Calculated properties

r²SCAN+rVV10 run on Na3CePu2Se6 (C2/m, no. 12) finished: Ce-projected spin moment magnitude from a calculation with spin-orbit coupling = 1.00 μ_B, Pu-projected spin moment magnitude from a calculation with spin-orbit coupling = 4.64 μ_B